Simulation summary

| Compound | Space group | Functional | Remark | Result | expt. |
|---|---|---|---|---|---|
| pyrochlore La2Hf2O7 | Fd-3m, cubic | r2SCAN meta-GGA | - | density ρ 7.94 g/cm^3; formation energy ΔEcp relative to the most competing phases -69 meV atom⁻¹; E_coh 7.54 eV atom⁻¹ | density 7.84 g/cm³ (pyrochlore) |
| cubic MnZrF6 | Fm-3m, cubic | r2SCAN meta-GGA | - | density ρ 3.09 g/cm^3; formation energy ΔEcp relative to the most competing phases 18 meV atom⁻¹; E_coh 5.36 eV atom⁻¹ | density 3.177 g/cm³ (cubic, ordered ReO3 type, X-ray density) |
| Y2Os2CGe2 | C2/m | r2SCAN meta-GGA | - | density ρ 9.664 g/cm^3; mean nearest-neighbour (NN) spacing 2.268 Å; a-axis lattice constant 11.03 Å; length of lattice vector b 4.130 Å; lattice parameter c 6.870 Å; angle β between the conventional lattice vectors a and c 128.2 deg | - |
| Mg2CrNb2O8 | C2/c, monoclinic | r2SCAN+U | - | density ρ 4.72 g/cm^3 | - |
| chalcopyrite CuAlS2 | - | r2SCAN meta-GGA | - | density ρ 3.50 g/cm^3; E_coh 4.32 eV atom⁻¹ | density 3.45 g/cm³ |
| amorphous Ni67W17Zr16 | - | r2SCAN meta-GGA | a learned potential made the glass | density ρ 10.671 g/cm^3; energy of formation from the elements -0.087 eV atom⁻¹ | - |
| 68SiO2·32ZnO glass | - | r2SCAN+rVV10 | a learned potential made the glass | density ρ 2.963 g/cm^3; Young's modulus 62.0 GPa; mean cation coordination number 3.96; mean bond length 1.730 Å; energy of formation from the elements -2.61 eV atom⁻¹ | - |
| Ge9As48Se43 glass | - | a learned potential | - | density ρ 4.278 g/cm^3; atomic number density 33.694 atoms/nm³; average number of nearest neighbors per atom 2.675 | - |
| SbI | C2/m, monoclinic | r2SCAN+rVV10 | - | density ρ 5.40 g/cm^3; formation energy ΔEcp relative to the most competing phases 29 meV atom⁻¹; E_coh 2.34 eV atom⁻¹ | - |
| Ho6WO12 | R-3, rhombohedral | r2SCAN+rVV10 | - | density ρ 9.08 g/cm^3; formation energy ΔEcp relative to the most competing phases -18 meV atom⁻¹ | - |
| AgSn2Br5 | C2/c | r2SCAN meta-GGA | - | density ρ 5.028 g/cm^3; mean nearest-neighbour (NN) spacing 2.760 Å; a-axis lattice constant 17.12 Å; length of lattice vector b 6.964 Å; lattice parameter c 8.338 Å; angle β between the conventional lattice vectors a and c 98.09 deg | - |
| 91SiO2·9ZrO2 glass | - | r2SCAN+rVV10 | a learned potential made the glass; the cells have voids | density ρ 2.44 g/cm^3 | - |
| Zr2Zn3Sn | Fmmm | r2SCAN meta-GGA | - | density ρ 7.54 g/cm^3 | - |
| Li2W2O7 | P-1, triclinic | r2SCAN meta-GGA | - | density ρ 6.02 g/cm^3; formation energy ΔEcp relative to the most competing phases -4 meV atom⁻¹; E_coh 5.91 eV atom⁻¹ | - |
| Li4Ge3 | C2/m | r2SCAN meta-GGA | - | density ρ 3.35 g/cm^3; formation energy ΔEcp relative to the most competing phases 68 meV atom⁻¹; N(EF) 0.15 per eV per atom | - |
| GaSeCl | Pmmn, orthorhombic | HSE06+D3 | - | density ρ 4.489 g/cm^3; mean nearest-neighbour (NN) spacing 2.446 Å; a-axis lattice constant 3.531 Å; length of lattice vector b 5.308 Å; lattice parameter c 7.269 Å; avg. NN distance at the Ga site (6 neighbors) 2.523 Å | GaSeCl (phase not stated): density 3.54 g/cm³ |